{"formula": "YAlTeO6", "sg": "No. 163", "case": "Mg replacing Al", "xc": "r2SCAN with HSE06 band edges", "remark": "further charges may be stable", "emission width at 300 K (electron capture at charge 0) [eV]": 0.72}
{"formula": "monoclinic GaAlO3", "sg": "C2/m", "case": "Cr on Ga's site", "xc": "HSE06 hybrid DFT", "emission width at 300 K (electron capture at charge +1) [eV]": 0.92}
{"formula": "ordered In0.125Al0.875N", "sg": "No. 8", "case": "Dy replacing In", "xc": "HSE06 hybrid DFT", "emission width at 300 K (electron capture at charge +1) [eV]": 0.58}
{"formula": "rhombohedral AlF3", "case": "Ta interstitial defect", "xc": "HSE06 hybrid DFT", "emission width at 300 K (electron capture at charge +3) [eV]": 1.09}
{"formula": "Ba(PF6)F", "sg": "No. 2", "case": "Na replacing Ba", "xc": "r2SCAN with HSE06 band edges", "remark": "further charges may be stable", "emission width at 300 K (electron capture at charge 0) [eV]": 1.02}
{"formula": "La3YO6", "sg": "No. 148", "case": "native Y interstitial", "xc": "r2SCAN with HSE06 band edges", "remark": "further charges may be stable", "emission width at 300 K (hole capture at charge +2) [eV]": 0.56}
{"formula": "Ba2GaNbO6", "sg": "No. 225", "case": "N replacing O", "xc": "r2SCAN with HSE06 band edges", "emission width at 300 K (electron capture at charge 0) [eV]": 0.67}
{"formula": "InGa3Se4", "sg": "P63mc", "case": "Se vacancy, site 2b at 1/3 2/3 0.46", "xc": "r2SCAN+rVV10 with HSE06 band edges", "remark": "further charges may be stable", "emission width at 300 K (hole capture at charge -1) [eV]": 0.29}
{"formula": "scheelite-type LuVO4", "sg": "I41/a", "case": "Lu on V's site", "xc": "r2SCAN with HSE06 band edges", "emission width at 300 K (electron capture at charge -1) [eV]": 0.61}
{"formula": "ordered Hf0.5Zr0.5O2", "sg": "No. 65", "case": "P replacing Zr", "xc": "r2SCAN with HSE06 band edges", "emission width at 300 K (hole capture at charge -1) [eV]": 0.79}
{"formula": "ZnTe", "sg": "No. 186", "case": "O replacing Te, 2b site (1/3, 2/3, 0.84)", "xc": "r2SCAN+rVV10 with HSE06 band edges", "emission width at 300 K (hole capture at charge -1) [eV]": 0.19}
{"formula": "BaAl(BO3)F2", "sg": "No. 190", "case": "Mg replacing Al", "xc": "r2SCAN with HSE06 band edges", "emission width at 300 K (electron capture at charge 0) [eV]": 0.89}
{"formula": "Mg3TeO6", "sg": "No. 146", "case": "F replacing O, crystallographic site 9b, atomic coordinates (0.05, 0.37, 0.28)", "xc": "r2SCAN with HSE06 band edges", "emission width at 300 K (hole capture at charge 0) [eV]": 0.82}
{"formula": "titanite-type CaGe2O5", "sg": "No. 15", "case": "antisite Ca on the Ge sublattice, 4a (0, 0, 0)", "xc": "r2SCAN with HSE06 band edges", "emission width at 300 K (electron capture at charge -1) [eV]": 0.68}
{"formula": "Cu2BeSiSe4", "sg": "I-42m", "case": "Ni on Cu's site", "xc": "r2SCAN with HSE06 band edges", "remark": "further charges may be stable", "emission width at 300 K (hole capture at charge -1) [eV]": 0.22}
{"formula": "PtP2S6", "sg": "No. 5", "case": "N replacing S, Wyckoff 4c, x = 0.24, y = -0.0, z = 0.76", "xc": "r2SCAN+rVV10 with HSE06 band edges", "remark": "further charges may be stable", "emission width at 300 K (hole capture at charge -1) [eV]": 0.28}